Simulation summary

With r2SCAN+rVV10, we obtain for tetragonal Ag$_{5}$CuCl$_{8}$ (space group I$\bar{4}$) an energy above the convex hull of 36 meV per atom, a cohesive energy E$_{c}$ of 2.84 eV per atom, a density of states at the Fermi energy of 0.50 per eV per atom, a γ$_{bare}$ of 16.7 mJ/(mol K²) and a density ρ of 4.75 g cm⁻³.

Calculations on rhombohedral WB$_{6}$ (space group R$\bar{3}$c) with PET-MAD, harmonic, at constant volume, on a structure that the potential relaxed and DFT didn't yield a constant-volume heat capacity C$_{V}$ at 298 K (MLIP, harmonic approximation) of 96.6 J/(mol K).

Calculations on tetragonal NbCo$_{3}$Si$_{2}$ (space group P4/mmm) (on the lattice of NbCo3Al2) with PBEsol+DMFT yield a Sommerfeld coefficient of 20.982 mJ/(mol K²).

With r2SCAN+U, we obtain for MnVO4 (space group Imma) a phonon entropy S$_{ph}$(50 K) of 3.6 J/(mol K), a phonon entropy S$_{ph}$(100 K) of 18.6 J/(mol K), a phonon entropy S$_{ph}$(200 K) of 60.0 J/(mol K), a phonon entropy S$_{ph}$(298 K) of 97.8 J/(mol K), a phonon entropy S$_{ph}$(600 K) of 184.2 J/(mol K) and a phonon entropy S$_{ph}$(1000 K) of 256.2 J/(mol K).